First-principles data

When LuCuAl in P-62m is calculated with r2SCAN (remark: metallic, and in good metals electrons carry most of the heat), the bulk over shear modulus is 2.02, the longitudinal sound speed is 4.44 km/s, the transverse sound speed is 2.43 km/s, the mean sound speed is 2.70 km/s, the Debye temperature is 308 K and the minimum lattice thermal conductivity is 0.76 W/(m K).
We ran r2SCAN+rVV10 on Li2TlTmCl6 in R-3 and found that its hole mass (in the ab plane) is 2.6 m_e and its hole mass (along c) is 0.74 m_e.
We ran r2SCAN+rVV10 on monoclinic LiPaTe3Tl in P2_1/m and found that its formation energy is -0.89 eV per atom.
We ran r2SCAN on tetragonal BiInO6Ta in P4_2nm and found that its formation energy is -2.03 eV per atom.